Cu3Zn [Pm-3m] | r2SCAN meta-GGA | reflectance (450 nm) 50 % | reflectance (550 nm) 72 % | reflectance (633 nm) 87 % | reflectance (650 nm) 89 %
Ti3Zn4 [R-3] | r2SCAN meta-GGA | reflectance (450 nm) 52 % | reflectance (550 nm) 53 % | reflectance (633 nm) 55 % | reflectance (650 nm) 55 %
MgRh2Cu [P4/mmm] | r2SCAN meta-GGA | reflectance (450 nm) 56 % | reflectance (550 nm) 55 % | reflectance (633 nm) 61 % | reflectance (650 nm) 63 %
Au2Zn2Sn [P4/mbm] | r2SCAN meta-GGA | reflectance (450 nm) 80 % | reflectance (550 nm) 80 % | reflectance (633 nm) 84 % | reflectance (650 nm) 83 %
Nd2Tl [P63/mmc] | r2SCAN meta-GGA | reflectance (450 nm) 43 % | reflectance (550 nm) 50 % | reflectance (633 nm) 49 % | reflectance (650 nm) 49 %
Ca2YRh9 [R-3m] | r2SCAN meta-GGA | reflectance (450 nm) 63 % | reflectance (550 nm) 66 % | reflectance (633 nm) 68 % | reflectance (650 nm) 68 %
ordered Mg1.5Hg1.5Pd [P-62m] | r2SCAN meta-GGA | reflectance (450 nm) 72 % | reflectance (550 nm) 77 % | reflectance (633 nm) 81 % | reflectance (650 nm) 81 %
Ti3W [P21/m] | r2SCAN meta-GGA | reflectance (450 nm) 50 % | reflectance (550 nm) 52 % | reflectance (633 nm) 54 % | reflectance (650 nm) 54 %
KCdIn6 [P4/mmm] | r2SCAN meta-GGA | reflectance (450 nm) 65 % | reflectance (550 nm) 65 % | reflectance (633 nm) 67 % | reflectance (650 nm) 68 %
Sr2Ir4InGe3 [P-4m2] | r2SCAN meta-GGA | reflectance (450 nm) 52 % | reflectance (550 nm) 53 % | reflectance (633 nm) 57 % | reflectance (650 nm) 57 %
TaMoRh6 [P4/mmm] | r2SCAN meta-GGA | reflectance (450 nm) 66 % | reflectance (550 nm) 69 % | reflectance (633 nm) 66 % | reflectance (650 nm) 66 %
RuAsO4 [I41md] | r2SCAN meta-GGA | reflectance (450 nm) 22 % | reflectance (550 nm) 24 % | reflectance (633 nm) 27 % | reflectance (650 nm) 27 %
TaRh3 [R-3m] | r2SCAN meta-GGA | reflectance (450 nm) 62 % | reflectance (550 nm) 54 % | reflectance (633 nm) 52 % | reflectance (650 nm) 52 %
IrAsO4 [I41md] | r2SCAN meta-GGA | reflectance (450 nm) 22 % | reflectance (550 nm) 21 % | reflectance (633 nm) 21 % | reflectance (650 nm) 21 %
Pt2ZnSi2 [C2/m] | r2SCAN meta-GGA | reflectance (450 nm) 46 % | reflectance (550 nm) 50 % | reflectance (633 nm) 48 % | reflectance (650 nm) 48 %